Calculated properties

Calculations on MgPtIn [P-62m, hexagonal] with r2SCAN yield a mean atomic volume of 18.7 Å3/atom.

With r²SCAN+rVV10, we obtain for amorphous Hf74La26 oxynitride with 41% N (remark: a learned potential made the glass) a vibrational specific heat (harmonic, T = 100 K) of 0.121 kJ/(kg K), a vibrational specific heat (harmonic, T = 150 K) of 0.172 kJ/(kg K), a vibrational specific heat (harmonic, T = 200 K) of 0.210 kJ/(kg K), a vibrational specific heat (harmonic, T = 250 K) of 0.239 kJ/(kg K), a vibrational specific heat (harmonic, T = 300 K) of 0.259 kJ/(kg K) and a vibrational specific heat (harmonic, T = 400 K) of 0.286 kJ/(kg K).

With r²SCAN + SOC, we obtain for MgMnNi4 [F-43m, cubic] a manganese orbital moment m_orb for S ∥ a of 0.006 μ_B and a nickel orbital moment m_orb for S ∥ a of 0.040 μ_B.

Calculations on dilute N replacing C in Nb2AlC MAX phase [P6_3/mmc, hexagonal] with r2SCAN (remark: with a chemical potential of -1.0 eV for the replaced atom) yield a solution energy E_sol (elemental solute reference) of -1.87 eV.

Calculations on In4Se3 [Pnnm, orthorhombic] (temperature: 600, bands: hse06, carriers: electrons, doping: 19) with phonons at Γ and the response to a field (r²SCAN+rVV10) yield a relative permittivity εr (static, AMSET input) of 27.3 and an effective phonon energy for polar optical scattering of 15 meV.

Calculations on RbTl2NbO4 [Pmn2_1, orthorhombic] with r²SCAN+rVV10 yield an electric field gradient Vzz at Rb of 6.66 ×10²¹ V/m², a (Vxx − Vyy)/Vzz at the Rb site of 0.41, an absolute value of eQV_zz/h at the rubidium nucleus of 21.5 MHz, a highest ν_NQR(Rb) of 11.1 MHz, an electric field gradient Vzz at Tl of -18.2 ×10²¹ V/m² and a (Vxx − Vyy)/Vzz at the Tl site of 0.63.

With r2SCAN, we obtain for Ag2VF7 [C2/c, monoclinic] a slope of Eg versus pressure of -47.9 meV/GPa, a calculated band gap volume deformation potential of 1.40 eV, a calculated logarithmic volume derivative of the minimum direct bandgap of 1.40 eV and a bulk modulus of 29.1 GPa.

Calculations on the HfNCl/PtSe2 vdW heterojunction with HSE06 with r²SCAN's spin-orbit shift yield a calculated band gap of PtSe2 of 1.741 eV and a calculated band gap of HfNCl of 3.373 eV.

With r²SCAN+rVV10, we obtain for Ba3Sr3Sb4As2 [P-62m] a rigidity modulus of 19.5 GPa, an E of 49.5 GPa, a Poisson coefficient of 0.27, a ρ_calc of 4.85 g/cm³, a bulk modulus of 35.9 GPa and an elastic anisotropy index Aᵁ of 0.16.

Calculations on KNaHfBr6 [P-31c, trigonal] with r²SCAN + SOC yield a SOC-induced valence-band spin splitting of 0.00 meV, a valence-band spin-splitting coefficient α of 0.00 eV Å, a spin splitting ΔCB of 0.00 meV and a spin-splitting parameter α of the conduction band of 0.00 eV Å.

With LDA, we obtain for La2AgCuSi2 [P-6m2, hexagonal] a mean atomic volume of 21.3 Å3/atom.

With r2SCAN, we obtain for Mn5Ga2Ge [P4/mmm] a ρ_calc of 7.00 g/cm³, an E_compound − E_competing phases of 55 meV atom⁻¹, a cohesive energy of 3.36 eV/atom and an electronic density of states at the Fermi level N(EF) of 0.41 per eV per atom.